Computed values

| Formula | Symmetry | Theory | Conventional cell volume (Z = 4) [Å³] | Volume per atom [Å³] |
|---|---|---|---|---|
| orthorhombic HfIrAu | Cmcm | rev-vdW-DF2 | 211.4 | 17.61 |